First-principles data

Q: What does r2SCAN give for Y6Sc2Zn in P42/mnm?
A: The mean Bader atomic volume of yttrium is 25.7 Å³, the mean Bader atomic volume of scandium is 37.0 Å³ and the mean Bader atomic volume of zinc is 35.1 Å³.

Task: estimate the r2SCAN result for TcO(SO$_{4}$) in C2/c.
Answer: mean Bader atomic volume of technetium 11.0 Å³, mean Bader atomic volume of sulfur 3.4 Å³ and mean Bader atomic volume of oxygen 14.3 Å³